DFT results

Formula, Space group, Method, Computed least direct gap with spin-orbit coupling [eV]
CsAuAl2Br8, R-3, r²SCAN+rVV10, 2.39
BiO6SbSr2, P21/c, r²SCAN, 2.83